SrZnSn(PO₄)₂ (P1̄), F dopant on an O site, 2i position, fractional coordinates 0.17, 0.49, 0.39 by r2SCAN with HSE06 band edges -> zero phonon line (hole capture at charge 0) 2.93 eV, relaxation energy (hole capture at charge 0) 1.39 eV, mean phonon energy (hole capture at charge 0) 44 meV, lower bound on the Huang Rhys factor (hole capture at charge 0) 31.4, classical barrier to nonradiative capture (hole capture at charge 0) 0.43 eV, emission peak if radiative (hole capture at charge 0) 1.55 eV